DFT results

We ran DFT (r2SCAN) on orthorhombic Nb3Mo3B4 in Amm2, #38 and found that its single-crystal elastic constant C44 is 221 GPa, its single-crystal elastic constant C55 is 211 GPa and its single-crystal elastic constant C66 is 204 GPa.
We ran DFT (r2SCAN) on ZrCrAs in P-62m and found that its magnetization M is 0.8 Bohr magnetons per atom.
We ran DFT (r2SCAN) on the 119Sn Mössbauer spectrum of Al4SnS7 in Pmn21 and found that its Sn isomer shift relative to CaSnO3 or SnO2 is 3.58 mm/s, its QS(Sn) is 1.18 mm/s, its EFG Vzz (Sn) is -13.9 ×10²¹ V/m² and its Sn quadrupolar asymmetry parameter ηQ is 0.43.
When monoclinic Rb2Sc2ZrS6 in C2/m, #12 is calculated with DFT (r2SCAN), the r2SCAN-calculated gap in the absence of spin-orbit effects is 1.88 eV.
We ran HISS on ZrInGa2 in I-4m2 (on the lattice of ZrInAl2) and found that its computed band gap Eg is 0.0 eV.
We ran DFT (r2SCAN) on tetragonal Ca2ScNi7P3 in I-4m2, #119 and found that its ⟨V_Bader⟩(Ca) is 11.9 Å^3, its ⟨V_Bader⟩(Sc) is 9.6 Å^3, its ⟨V_Bader⟩(Ni) is 13.9 Å^3 and its ⟨V_Bader⟩(P) is 17.7 Å^3.
We ran r2SCAN+U on Ba3MnTa2O9 in P-3m1 and found that its max. atomic moment is 4.25 μB, its spontaneous magnetization is 0.00 T and its energy gain of the FM state over the most stable alternative spin configuration is -3 meV per magnetic atom.
We ran rev-vdW-DF2 on rhombohedral NbMoSe4 in R3m, #160 (1/1 superlattice) and found that its electronic density of states near the Fermi level (within about 0.4 eV) is 0.416 states/eV per atom.
When trigonal ordered SnReSe2.5Te1.5 in P3m1, #156 is calculated with r2SCAN+rVV10, the a-axis length is 3.630 angstrom, the cell parameter along the c axis is 26.49 angstrom, the density is 7.623 g/cm3, the average distance from each atom to its closest neighbor is 2.707 angstrom, the shortest Se–neighbor distance in the first coordination shell is 2.562 angstrom and the distance from selenium to the furthest atom in its first coordination sphere is 2.732 angstrom.
We ran r2SCAN+D3(BJ)-ATM on LiNbO3-type ZnTiO3 in R3c, #161 and found that its computed largest eigenvalue gap in the neighborhood of the Fermi level is 3.279 eV and its computed energy gap between occupied and unoccupied states is 3.279 eV. When ZnTiO3 (R-3) is measured, the band gap is 3.1 eV.
When trigonal SrMgO2 in P3_121, #152 is calculated with hybrid DFT (HSE06), the formation energy is -2.7 eV atom⁻¹.
When GdReB4 in Pbam is calculated with DFT (r2SCAN), the 5d-projected electron count per Gd site in the occupied bands is 2.1, the occupied Gd 5d band centre relative to EF is -4.30 eV, the 4f-projected electron count per Gd site in the occupied bands is 7.1, the occupied Gd 4f band centre relative to EF is -4.66 eV, the 5d-projected electron count per Re site in the occupied bands is 5.7 and the occupied Re 5d band centre relative to EF is -3.63 eV.